SrZn2GaGe in Imm2 by PBEsol -> cell volume V 196.1 Å³, number of atoms in the cell 10
Sr2Mg2Ag4Al3In in Cm by r2SCAN -> volume of the unit cell 554.0 Å³, number of formula units Z 2